First-principles data

Fe5Ni (Cmmm) | SevenNet-0 (machine-learned potential) | unit-cell volume (12 atoms): 136.7 Å³
HgMg5Se2Te4 (P3m1) | PBEsol | volume of the conventional unit cell (Z = 1): 375.3 Å³
CsAg2PuBr6 (P-1) | r²SCAN+U | unit cell volume (Z = 2): 755.8 Å³
Li5Cd4In2VS12 (P-4) | r²SCAN | unit-cell volume: 551.0 Å³ | number of formula units Z: 1 | volume per atom: 22.96 Å³